Task: estimate the r²SCAN+rVV10 result for PbCd3Se4 in Cm, no. 8.
Answer: volume of the conventional unit cell (16 atoms) 456.4 Å³

Task: estimate the r²SCAN+rVV10 result for PbAlI5 in P4/n, no. 85.
Answer: cell volume 587.7 Å³ and number of atoms in the cell 14

Q: What does LDA give for Sr3InN in Pm-3m, no. 221?
A: The cell volume V is 136.9 Å³ and the number of formula units Z is 1.

Task: estimate the r2SCAN result for CaLaMg2Au3Te2 in P4/nmm, no. 129.
Answer: unit cell volume (18 atoms) 447.7 Å³

Task: estimate the HSE06 result for hcp In.
Answer: cell volume (2 atoms) 53.86 Å³

Task: estimate the r2SCAN result for CaCu4P3 in P4/mmm.
Answer: unit cell volume (Z = 1) 117.4 Å³

Task: estimate the HSE06 result for SrCa3Cd2O6 in C2, no. 5.
Answer: volume of the conventional unit cell 336.7 Å³, number of formula units Z 2 and volume per atom 14.03 Å³

Q: What does r2SCAN give for Ag2GeO3 in Cmc2_1, no. 36?
A: The unit cell volume is 351.1 Å³ and the number of atoms in the cell is 24.

Task: estimate the PET-OMat-S (machine-learned potential) result for Nb2WCrN2 in P4mm, no. 99.
Answer: unit cell volume 72.28 Å³, number of formula units Z 1 and volume per atom 12.05 Å³

Task: estimate the PET-OMat-S (machine-learned potential) result for ordered Nb0.25Ta0.75Si in Pmmm, no. 47.
Answer: cell volume V 128.3 Å³, number of atoms in the cell 8 and volume per atom 16.03 Å³

Task: estimate the r2SCAN result for hexagonal FeGe (remark: doubtful).
Answer: unit cell volume 88.87 Å³ and number of formula units Z 3

Q: What does PBEsol give for Ba2Sr4Bi3O2 in I4/mmm?
A: The volume of the conventional unit cell is 699.5 Å³ and the number of formula units Z is 2.

Q: What does SevenNet-l3i5 (machine-learned potential) give for LaAuO3 in Ama2, no. 40?
A: The cell volume V is 310.9 Å³ and the number of atoms in the cell is 20.

Q: What does r²SCAN+U give for Rb2CeMnO4 in P2/m, no. 10?
A: The conventional cell volume is 132.8 Å³ and the number of atoms in the cell is 8.

Q: What does r²SCAN+U give for NaTl2V3F12 in R-3m, no. 166?
A: The unit cell volume (hexagonal axes, Z = 3) is 840.8 Å³.

Q: What does r²SCAN+rVV10 give for RbAgSe2 in P4/mbm, no. 127?
A: The unit cell volume is 232.8 Å³ and the number of atoms in the cell is 8.

Q: What does CHGNet 0.3.0 (machine-learned potential) give for HgZnSeTe in R3m, no. 160 (remark: doubtful: it relaxed to a cell whose proportions differ from the given one's by over 8%)?
A: The unit cell volume (hexagonal axes) is 348.8 Å³ and the number of atoms in the cell is 12.

Task: estimate the r2SCAN result for RaTi(BO3)2 in R-3m, no. 166.
Answer: volume of the unit cell (hexagonal axes) 370.5 Å³ and number of atoms in the cell 30

Task: estimate the r²SCAN+rVV10 result for CrSO6 in P4mm, no. 99.
Answer: unit cell volume (8 atoms) 96.72 Å³ and volume per atom 12.09 Å³

Task: estimate the r²SCAN+U result for Cu3Ti2Nb2O12 in Pn-3, no. 201.
Answer: unit cell volume 412.3 Å³ and number of formula units Z 2

Q: What does PBEsol give for SrLaLiSSe2 in Cmcm, no. 63?
A: The conventional cell volume (Z = 4) is 599.8 Å³.

Task: estimate the r²SCAN+rVV10 result for TlC2O2 in Fmm2.
Answer: volume of the conventional unit cell (40 atoms) 659.2 Å³

Task: estimate the r²SCAN+rVV10 result for Rb2LaPaS4 in P2/m, no. 10.
Answer: conventional cell volume (8 atoms) 232.0 Å³ and volume per atom 29.00 Å³

Q: What does rev-vdW-DF2 give for Ta5Re2Se2 in I4/mmm, no. 139?
A: The cell volume V (Z = 2) is 324.2 Å³ and the volume per atom is 18.01 Å³.

Task: estimate the r²SCAN+U result for NiOsO3(OH) in Cc, no. 9.
Answer: unit cell volume 260.4 Å³ and number of formula units Z 4

Q: What does r²SCAN+rVV10 give for Ba3Ag2Zn2Sb4 in P-3m1, no. 164?
A: The conventional cell volume (11 atoms) is 333.0 Å³ and the volume per atom is 30.27 Å³.

Task: estimate the HSE06 result for CuBiIn4 in P4/mmm.
Answer: cell volume V 160.4 Å³ and number of formula units Z 1

Q: What does r²SCAN+rVV10 give for Cd2BeTe3 in Cc?
A: The unit cell volume (Z = 8) is 1434 Å³.

Task: estimate the r2SCAN result for ThHfN2Te in P2_1/m, no. 11.
Answer: cell volume V (10 atoms) 213.3 Å³ and volume per atom 21.33 Å³

Task: estimate the MACE-MPA-0 (machine-learned potential) result for Cu3In in I4/mmm, no. 139.
Answer: unit cell volume (8 atoms) 114.9 Å³ and volume per atom 14.37 Å³

Task: estimate the PBE result for Cd2BiBr in P-6m2, no. 187.
Answer: volume of the unit cell 122.1 Å³, number of atoms in the cell 4 and volume per atom 30.54 Å³

Q: What does HISS give for Li2CdSnTe4 in I-42m?
A: The unit-cell volume is 519.9 Å³ and the number of atoms in the cell is 16.